Simulation summary

HSEsol run on monoclinic BaCaP2Se6 [P2_1] finished: net moment = 0.00 μB/formula unit
DFT (r2SCAN) run on monoclinic Ni10Co7Fe6Si7O40 [Pm] (remark: the magnetic order is undecided) finished: net moment = 0.00 μB/formula unit
r2SCAN+U run on MnSO4 [Cmcm] finished: net moment = 0.00 μB/formula unit
DFT (r2SCAN) run on ScRhP [Pnma] finished: net moment = 0.00 μB/formula unit
DFT (r2SCAN) run on orthorhombic SrIr2Cu3 [Cmmm] finished: net moment = 0.00 μB/formula unit
DFT (r2SCAN) run on orthorhombic Sr3Y2Sb4 [Pnma] finished: net moment = 0.00 μB/formula unit
r2SCAN+U run on triclinic Na4MnSbO6 [P1] finished: net moment = 4.00 μB/formula unit
DFT (r2SCAN) run on Ni7AlSb2 [C2/m] finished: net moment = 0.00 μB/formula unit
r2SCAN+rVV10 run on BaHfS3 [Pnma] finished: net moment = 0.00 μB/formula unit
DFT (r2SCAN) run on hexagonal CsTbS2 [P6_3/mmc] (remark: 4f moments left out) finished: net moment = 0.00 μB/formula unit
DFT (r2SCAN) run on tetragonal CaY2S4 [I-42d] finished: net moment = 0.00 μB/formula unit
LDA+U run on tetragonal EuAgSF [P4/nmm] (remark: another spin order may be lower) finished: net moment = 7.0 μB/formula unit
DFT (r2SCAN) run on rhombohedral Ba3Sb2O8 [R-3m] finished: net moment = 0.00 μB/formula unit
DFT (r2SCAN) run on hexagonal Na2CaHg3Bi3 [P6_3/mcm] finished: net moment = 0.00 μB/formula unit
r2SCAN+rVV10 run on tetragonal Cs2SbH [P4/nmm] finished: net moment = 0.00 μB/formula unit
hybrid DFT (HSE06) run on Y2MnCu4As3 [P-4m2] (remark: another spin order may be lower) finished: net moment = 4.57 μB/formula unit
DFT (r2SCAN) run on rhombohedral Zn3W3O8 [R-3m] finished: net moment = 0.00 μB/formula unit
DFT-PBEsol run on orthorhombic Gd3Sn7 [Cmmm] (remark: other calculations of this phase find no net moment) finished: net moment = 20.84 μB/formula unit
r2SCAN+rVV10 run on tetragonal Li3Cu8Se8 [P4/mmm] finished: net moment = 0.00 μB/formula unit
DFT (r2SCAN) run on hexagonal SrAcAl [P6_3/mmc] finished: net moment = 0.00 μB/formula unit
r2SCAN+rVV10 run on hexagonal NbMnSi [P-62m] (remark: other calculations of this phase find no net moment) finished: net moment = 2.36 μB/formula unit
r2SCAN+rVV10 run on tetragonal TlFeS2 [I-4m2] finished: net moment = 0.00 μB/formula unit
PBEsol+SOC run on cubic Cs2SrMnBr6 [Fm-3m] (remark: another spin order may be lower) finished: net moment = 5.00 μB/formula unit
DFT (r2SCAN) run on tetragonal HfNbN2 [I4_1/amd] finished: net moment = 0.00 μB/formula unit